First-principles data

According to WC, CaSnSeO<sub>6</sub> in No. 149 has a calculated smallest direct gap of 2.621 eV.
According to PBEsol0, Ga<sub>3</sub>Al<sub>3</sub>Sb<sub>2</sub>PAs<sub>3</sub> in No. 8 (+3% uniaxial deformation along [100]) has a calculated smallest direct gap of 2.261 eV.